First-principles data

formula  symmetry  method  weight gain in the first step of magnesium uptake [%]
chalcopyrite Ga2SbAs  -  r²SCAN+rVV10  10.8
Ho2Pt3Al9  Cmcm  r²SCAN  1.8